First-principles data

- BaSrZn2O2Se2 [P3m1], Li on Zn's site, site 1c at 2/3 1/3 0.77: r2SCAN with HSE06 band edges (remark: further charges may be stable) unpaired electrons (charge 0) 1, unpaired electrons (charge -1) 0.00
- Cu2ZnSiSe2S2 [C2], N substituting for Se: r2SCAN with HSE06 band edges (remark: further charges may be stable) unpaired electrons (charge 0) 1, unpaired electrons (charge -1) 0.00
- MgHgSn2As4 [I-4], Mg vacancy: r2SCAN+rVV10 with HSE06 band edges (remark: further charges may be stable) unpaired electrons (charge +1) 1, unpaired electrons (charge 0) 0.00, unpaired electrons (charge -2) 0.00
- La2O2Te [I4/mmm], F substituting for O: r2SCAN with HSE06 band edges (remark: further charges may be stable) unpaired electrons (charge +1) 0.00, unpaired electrons (charge 0) 1
- argyrodite-type Ag7TaS6 [Pc], W substituting for Ta: r2SCAN with HSE06 band edges (remark: further charges may be stable) unpaired electrons (charge +1) 0.00, unpaired electrons (charge 0) 1
- Ga3AlN4 [Pm], N vacancy, at (0.88, 0, 0.67), Wyckoff 1a: r2SCAN with HSE06 band edges (remark: further charges may be stable) unpaired electrons (charge +3) 0.00, unpaired electrons (charge +1) 0.00, unpaired electrons (charge 0) 1, unpaired electrons (charge -1) 0.00
- ScI3 [R-3], I self-interstitial: r2SCAN+rVV10 with HSE06 band edges unpaired electrons (charge +1) 0.00, unpaired electrons (charge 0) 1, unpaired electrons (charge -1) 0.00
- PdSe [P4_2/mbc], Mn substituting for Pd, Wyck. 8h, x/a = 0.23, y/b = 0.36, z/c = 0: r2SCAN with HSE06 band edges (remark: further charges may be stable) unpaired electrons (charge +1) 4